| formula | space group | functional | E_f [eV per atom] |
|---|---|---|---|
| LaZrNbO6 | P312 | DFT-r2SCAN | -3.46 |
| Li3CePu2Se6 | No. 12 | DFT-r2SCAN | -1.82 |
| Nd3Ac5O12 | No. 156 | DFT-r2SCAN | -3.59 |
| InMo3N5 | Amm2 | DFT-r2SCAN | -0.31 |